optPBE-vdW predicts that a TiIr2Ga(100) slab (I4/mmm) (4.1 Å film) (remark: doubtful: it includes the strain energy of another functional's geometry) has a surface energy of 2.24 J/m².

r2SCAN predicts that the (010) surface of La2FeB10 (Pbam) has a surface energy of 2.61 J/m².